Simulation summary

crystal	space group	case	theory	remark	result
YNi₁₂B₆	R3̄m, No. 166	Al in dilute solid solution	r2SCAN	it replaces Ni	heat of solution at saturation 0.50 eV; change of volume 2.9 Å³ per solute atom
Sc3S4	C2/m	dilute Si solute	r2SCAN	it replaces S	heat of solution at saturation 1.32 eV; change of volume 7.4 Å³ per solute atom
C54 TiGe₂	-	Ta in dilute solid solution	r2SCAN	it replaces Ti	heat of solution at saturation 0.12 eV; change of volume 0.4 Å³ per solute atom
hexagonal WC	P6̄m2, No. 187	dilute substitutional Y on the W site	r2SCAN	-	heat of solution at saturation 4.92 eV; change of volume 8.0 Å³ per solute atom
Fe₇Al	I4/mmm, No. 139	Zr in dilute solid solution	r2SCAN	it replaces Al	heat of solution at saturation 1.32 eV; change of volume 8.3 Å³ per solute atom; solute moment -0.6 μB
LaNiSn	Pnma, No. 62	Al in dilute solid solution	r2SCAN	it replaces Sn	heat of solution at saturation 1.11 eV; change of volume -6.1 Å³ per solute atom
V₂AlC MAX phase	P6₃/mmc, No. 194	Hf in dilute solid solution	r2SCAN	it replaces V	heat of solution at saturation 0.97 eV; change of volume 7.2 Å³ per solute atom
WFeB	Pnma	dilute Al solute	r2SCAN	it replaces Fe	heat of solution at saturation 1.22 eV; change of volume 2.0 Å³ per solute atom
FeSi-type CrSi	-	Ga in dilute solid solution	r2SCAN	it replaces Si	heat of solution at saturation 0.45 eV; change of volume 4.5 Å³ per solute atom
MoB	I41/amd	dilute Si solute	r2SCAN	it replaces B	heat of solution at saturation 1.66 eV; change of volume 7.6 Å³ per solute atom
FeAl	P4/mmm, No. 123	Se in dilute solid solution	r2SCAN	it replaces Al	heat of solution at saturation 3.18 eV; change of volume 2.8 Å³ per solute atom
Bi₈Se₉	R3̄m, No. 166	Ca in dilute solid solution	r2SCAN+rVV10	it replaces Bi	heat of solution at saturation 0.15 eV; change of volume -7.2 Å³ per solute atom
Mn5Si3-type Zr5Si3	P63/mcm	dilute Ga solute	r2SCAN	it replaces Si	heat of solution at saturation -0.04 eV; change of volume 2.7 Å³ per solute atom
L12 CrPt₃	-	Sn in dilute solid solution	r2SCAN	it replaces Cr	heat of solution at saturation 0.29 eV; change of volume 6.4 Å³ per solute atom
TaN	P-62m	dilute Y solute on Ta's site	r2SCAN	-	heat of solution at saturation 0.90 eV; change of volume 6.6 Å³ per solute atom
FeIr₃	Pm3̄m, No. 221	Cu in dilute solid solution	r2SCAN	it replaces Ir	heat of solution at saturation 0.27 eV; change of volume -2.0 Å³ per solute atom
BiTi₈O₇	Cmmm, No. 65	Si in dilute solid solution	r2SCAN	it replaces Bi	heat of solution at saturation 0.72 eV; change of volume -8.6 Å³ per solute atom
HfCrP	Pnma, No. 62	Si in dilute solid solution	r2SCAN	it replaces P	heat of solution at saturation -0.21 eV; change of volume 3.2 Å³ per solute atom
ordered Zr₀.₂₅Ti₀.₇₅N	Pm3̄m, No. 221	Mg in dilute solid solution	r2SCAN	it replaces Zr	heat of solution at saturation -0.11 eV; change of volume -5.7 Å³ per solute atom
rock-salt SnTe	Fm-3m	dilute Mn solute	r2SCAN+rVV10	it replaces Sn	heat of solution at saturation 0.33 eV; change of volume -15.0 Å³ per solute atom; solute moment 4.5 μB
La₄Rh₃	I4̄3d, No. 220	Sn in dilute solid solution	r2SCAN	it replaces Rh	heat of solution at saturation 0.87 eV; change of volume 17.1 Å³ per solute atom
hexagonal Sb₂Te	-	Zr in dilute solid solution	r2SCAN+rVV10	it replaces Sb	heat of solution at saturation 0.99 eV; change of volume -1.8 Å³ per solute atom
Nb₄Ni₂N	Fd3̄m, No. 227	dilute substitutional O on the N site	r2SCAN	-	heat of solution at saturation -0.20 eV; change of volume -0.1 Å³ per solute atom
NiPtZn₃Sn₂	P6₃/mmc, No. 194	Se in dilute solid solution	r2SCAN	it replaces Zn	heat of solution at saturation 1.74 eV; change of volume 6.4 Å³ per solute atom
CoPd	Cmcm, No. 63	Si in dilute solid solution	r2SCAN	it replaces Co	heat of solution at saturation 1.18 eV; change of volume 0.8 Å³ per solute atom
YSi2	P6/mmm	dilute Zn solute	r2SCAN	it replaces Si	heat of solution at saturation -0.39 eV; change of volume 0.2 Å³ per solute atom; strongest binding with a neighbouring vacancy -0.57 eV